At the HSE06 with spin–orbit coupling level, Al₂Ru₃Si₃ in #2 shows a undoped Seebeck coefficient (third, 300 K) of 748 μV/K, a undoped Seebeck coefficient (third, 600 K) of 447 μV/K and a undoped Seebeck coefficient (third, 900 K) of 301 μV/K.

According to r2SCAN meta-GGA, Sn₂BaF₆ in #15 has an energy above hull of 30 meV/atom, a cohesive energy of 4.53 eV/atom, a density of 5.20 g/cm³ and a formation energy with spin-orbit coupling of -2.991 eV/atom.

According to RPA@r2SCAN, Mo4GaGeC2 in P-6m2 has a formation energy of -0.1 eV per atom.

At the N12 level, the (010) Zn₂Ag₅Ba surface in #71 (11.4-Å-thick slab) shows a work function of 3.3 eV.

At the r2SCAN meta-GGA level, InMg₂CuSe₄ in #82 shows a bulk modulus of 55 GPa.

According to r2SCAN+rVV10, tetragonal SnO₂(100) with a hexagonal MoP(101̄0) overlayer (remark: this method failed a lab check: work of separation) has a work of separation of 1.26 J/m².

At the r2SCAN+U level, Pu₂TlNaCl₈ in #10 shows a net magnetic moment of 0.0 μB per atom.

At the r2SCAN meta-GGA level, K2TiSi6O15 in P-1 shows a shear modulus of 41.8 GPa, a Young's modulus of 105 GPa, a Poisson ratio of 0.26, a density of 2.78 g/cm³, a hydrostatic bulk modulus of 66.9 GPa and a universal anisotropy index of 1.0. Measurements on it find a density of 2.76 g/cm³ (davanite, measured specific gravity).

According to DFT (PBEsol), Fe3Mn3Pt2Ni2 in Pm has a formation energy of 0.0 eV per atom.

At the rev-vdW-DF2 level, C₂N₂Te₂ in #19 (under 1 GPa) shows a mean electron effective mass of 1.49 electron masses.

At the r2SCAN with spin–orbit coupling level, AcMgH5 in Cmcm shows a valence spin splitting of 0.00 meV, a valence spin splitting coefficient α of 0.00 eV Å, a conduction spin splitting of 0.00 meV and a conduction spin splitting coefficient α of 0.00 eV Å.

According to r2SCAN+rVV10, tetragonal AlInP₂(100) [zincblende (110)] with a body-centered cubic Li(110) overlayer (remark: this method failed a lab check: work of separation) has a work of separation of 1.76 J/m².

According to r2SCAN meta-GGA, In₂Au₃Pd in #12 has a mean Bader charge (Pd) of -0.62 e, a mean Bader charge (Au) of -0.25 e and a mean Bader charge (In) of 0.69 e.

According to r2SCAN meta-GGA, MgRh2Zn3 in P21/m has a colour CIELAB (L*) of 80, a colour CIELAB (a*) of -1, a colour CIELAB (b*) of 9 and a colour CIELAB (C*) of 9.

According to HSE06 with spin–orbit coupling, holes in HgCd3S4 in P-43m has a highest power factor over relaxation time (300 K) of 15 ×10¹⁰ W/(m K² s), a highest power factor over relaxation time (600 K) of 43 ×10¹⁰ W/(m K² s) and a highest power factor over relaxation time (900 K) of 77 ×10¹⁰ W/(m K² s).

According to r2SCAN meta-GGA, the (021) Ga₂PtCa surface in #63 (top layer Ca, then Ga) has a tensile surface stress averaged over directions of 0.9 N/m.

According to r2SCAN with spin–orbit coupling, Al₂Rh₄CrSc in #123 has a magnetic anisotropy constant of 0.23 MJ/m³ and a magnetic anisotropy energy of 0.17 meV per magnetic atom.

At the r2SCAN meta-GGA level, Pt₂RhMg₃ in #164 shows a colour CIELAB (L*) of 84, a colour CIELAB (a*) of 0.00, a colour CIELAB (b*) of 7 and a colour CIELAB (C*) of 7.

According to r2SCAN meta-GGA, Pa₂CrCdO₈ in #82 has an energy above hull of 75 meV/atom, a cohesive energy of 6.31 eV/atom, a density of 8.28 g/cm³ and a formation energy with spin-orbit coupling of -2.985 eV/atom.

At the r2SCAN meta-GGA level, Au₅CuMn in #123 shows a net magnetic moment of 0.0 μB per atom.

At the r2SCAN meta-GGA level, MnTi4N5 in I4/mmm shows a volume of 9 Å³ per atom.

According to r2SCAN+rVV10, MnTeBr in #59 has a volume of 27 Å³ per atom.

At the HISS level, ZnNiLa₂ in #225 shows a theoretical band gap of 0.0 eV.

According to r2SCAN with HSE06 band edges, V on Si's site in SiC in P3m1 (site 1b at 1/3 2/3 0.6, in the growth that favours it most) has a formation energy with Fermi level at valence band top (charge +1) of 1.23 eV, a formation energy with Fermi level at valence band top (charge 0) of 2.75 eV and a formation energy with Fermi level at valence band top (charge -1) of 5.04 eV.

At the Boltzmann equation in r2SCAN level, AlLaBa₃GeO₈ in #4 shows a share of the lattice thermal conductivity that is tunnelling between modes at 300 K by the Boltzmann equation in r2SCAN of 43.21 %, a ratio of the best direction's lattice thermal conductivity to the worst's at 300 K by the Boltzmann equation in r2SCAN of 1.26, a lattice thermal conductivity in its worst direction at 300 K by the Boltzmann equation in r2SCAN of 0.90 W/(m K), a mean width of the phonons, as a share of their frequency, in r2SCAN at 300 K of 5.2 % and a mean lattice thermal conductivity at 300 K by the Boltzmann equation in r2SCAN of 1.05 W/(m K).

According to r2SCAN meta-GGA, AlZn₆Ti in #65 has a states at the Fermi level of 0.28 per eV per atom.

According to r2SCAN with spin–orbit coupling, TbS2 in P21/c (remark: The undoped crystal's own electrons and holes change the coefficient by 10 μV/K or more up to 10¹⁸ per cm³ at 600 K and up to 10¹⁹ at 900 K, and the second set's often at heavier doping and lower temperature too. Those values hang on the gap, and on giving electrons and holes the same relaxation time. r2SCAN usually makes a gap too narrow. In the DFT code and without spin-orbit coupling, HSE06 gives these bands a gap of 1.06 eV) has a undoped conductivity over relaxation time (600 K) of 0.017 ×10¹⁸ per Ω m s and a undoped conductivity over relaxation time (900 K) of 0.23 ×10¹⁸ per Ω m s.

According to r2SCAN meta-GGA, C15 Ni₂Y has a net magnetic moment of 0.0 μB per atom.

According to r2SCAN meta-GGA, FeBe₄Ge in #216 has a longitudinal speed of sound in a polycrystal of 7.442 km/s, a transverse speed of sound in a polycrystal of 4.327 km/s and an elastic Debye temperature of 694.6 K.

At the r2SCAN with HSE06 band edges level, Se on Zn's site in Zn8TeSe7 in F-43m (site 16e at 0.13 0.13 0.13, in the growth that favours it most) shows a formation energy with Fermi level at valence band top (charge +2) of 1.88 eV, a formation energy with Fermi level at valence band top (charge +1) of 2.10 eV, a formation energy with Fermi level at valence band top (charge 0) of 2.59 eV, a formation energy with Fermi level at valence band top (charge -1) of 4.31 eV and a formation energy with Fermi level at valence band top (charge -2) of 6.04 eV.

According to HSE06 hybrid DFT, GaRuCl₆ in #148 (biaxially strained by -1.5% in the (0001) plane) has a volume of 21 Å³ per atom.

At the HSE06 hybrid DFT level, ZnFeTa₄ in #123 shows a volume of 16 Å³ per atom.